Calculations on NiW2Se4Cl2 (P-3m1) with r²SCAN+rVV10 yield a bulk modulus B of 45 GPa.
Calculations on Ga1 Ir1 Rh1 Y2 (Imm2, #44) with r²SCAN yield a bulk modulus B of 123 GPa.
With r²SCAN+U, we obtain for Ca1 Fe3 O12 Ti4 (Im-3, #204) a bulk modulus B of 217 GPa.
With GGA-PBEsol, we obtain for V4N5 (P63/mmc) a bulk modulus B of 342 GPa.
Calculations on N1 Ta3 Zr3 (Fd-3m, #227) with r²SCAN yield a bulk modulus B of 160 GPa.
Calculations on alpha-Eu2GeS4 with r²SCAN yield a bulk modulus B of 38 GPa.
Calculations on La1 Pt8 Sc4 Y3 (I4/mmm, #139) with PET-MAD-S 1.6 (machine-learned potential) yield a bulk modulus B of 104 GPa.
With r²SCAN, we obtain for C2 Ge1 Sb1 Ti4 (P-6m2, #187) a bulk modulus B of 155 GPa.
With r²SCAN+rVV10, we obtain for Li2C6H4O8S2·2H2O (P-1, #2) a bulk modulus B of 29 GPa.
With r²SCAN, we obtain for C5 Mo1 Nb4 (I4/m, #87) a bulk modulus B of 316 GPa.
Calculations on Rb2VBr6 (Immm) with r²SCAN+U+rVV10 yield a bulk modulus B of 18 GPa.
Calculations on Cu3 Ir8 Li4 Sb4 Sc3 Sn6 Zr7 (Pm, #6) with r²SCAN yield a bulk modulus B of 139 GPa.